Formula & Symmetry & Theory & Result \\
\hline
Na$_2$TiO$_3$ & C2/c, No. 15 & r2SCAN & cell volume 317.2 Å³; number of atoms in the cell 24 \\
Cs$_2$TlInF$_6$ & Fm$\bar{3}$m, No. 225 & r2SCAN & cell volume (Z = 4) 845.6 Å³ \\